{"compound": "BaMg2F6", "space_group": "P4/mmm", "method": "r²SCAN", "bulk modulus K [GPa]": 80}
{"compound": "YScCu₂", "space_group": "P4/mmm", "method": "r²SCAN", "bulk modulus K [GPa]": 84}
{"compound": "RuPdAl2", "space_group": "P4/mmm", "method": "r²SCAN", "bulk modulus K [GPa]": 195}
{"compound": "Nb₄Ru", "space_group": "R-3m", "method": "PBEsol", "bulk modulus K [GPa]": 215}